Computed values

Within B3LYP, hexagonal Gd₂O₃ (P3̄m1) (remark: other calculations of this phase find no net moment) is found to have a net moment of 14.0 μB/formula unit. monoclinic KLi₄Br₅ (P2₁) was studied in r²SCAN+rVV10, where its total magnetic moment per formula unit equals 0.00 μB. Pb2TiO4 (I4/mmm) was studied in r2SCAN, where its magnetic moment per formula unit equals 0.00 μB. monoclinic Cs₂TaI₄Br₂ (C2/m) was studied in r²SCAN+rVV10, where its total spin moment equals 0.00 μB per formula unit. monoclinic Th₄Ge₃N₂ (C2/m) was studied in r2SCAN, where its magnetic moment equals 0.00 μB/formula unit. rhombohedral ZrSnO₃ (R3̄) was studied in r2SCAN, where its magnetic moment equals 0.00 μB/formula unit. Within r2SCAN, Cs2NaLaP2 (P42/nmc) is found to have a net moment per formula unit of 0.00 μB. Within PBEsol, tetragonal Fe₆PtPd (P4/mmm) (remark: another spin order may be lower) is found to have a net magnetic moment per formula unit of 16.54 μB. Ta4Co3Ir3Al6 (C2) was studied in r2SCAN (remark: another spin order may be lower), where its magnetic moment equals 5.30 μB per formula unit. Within r2SCAN, cubic Sc₂PtSn (Fm3̄m) is found to have a magnetic moment per formula unit of 0.00 μB. Within r²SCAN+U, rhombohedral Rb₂GaVF₆ (R3̄m) is found to have a total magnetic moment of 2.0 μB per formula unit. Cs3CuBr5 (Ibam) was studied in r²SCAN+rVV10, where its total spin moment per formula unit equals 1.00 μB. Within r2SCAN, Ca3GeS2 (Cmcm) is found to have a total magnetic moment per formula unit of 0.00 μB. double perovskite Cs₂NaInF₆ was studied in PBEsol, where its net magnetic moment equals 0.00 μB per formula unit. Ra2CdWO6 (I-42m) was studied in r²SCANh, where its net magnetic moment equals 0.00 μB per formula unit. Within optB88-vdW, cubic LaV₂Al₂₀ (Fd3̄m) is found to have a net moment of 0.00 μB/formula unit.